Simulation summary

Task: estimate the r2SCAN shifted to the HSE06 gap result for K₂Sn(SO₄)₂ (R3̄m).
Answer: lowest photon energy with direct absorption coefficient α_dir ≥ 1 μm⁻¹ 5.44 eV, computed absorption edge offset above Eg 0.20 eV, lowest photon energy with direct absorption coefficient α_dir ≥ 10 μm⁻¹ 5.46 eV, α at 589 nm (direct transitions only) 0.00 per μm and ideal solar cell efficiency for a 0.5 μm thick absorber with direct absorption only 0.0 %

Q: What does r2SCAN+rVV10 shifted to the HSE06 gap give for Cs₂Th(SH)₂S₂ (P1̄)?
A: The lowest photon energy with direct absorption coefficient α_dir ≥ 1 μm⁻¹ is 3.75 eV, the computed absorption edge offset above Eg is 0.24 eV, the lowest photon energy with direct absorption coefficient α_dir ≥ 10 μm⁻¹ is 4.41 eV, the α at 589 nm (direct transitions only) is 0.00 per μm and the ideal solar cell efficiency for a 0.5 μm thick absorber with direct absorption only is 0.4 %.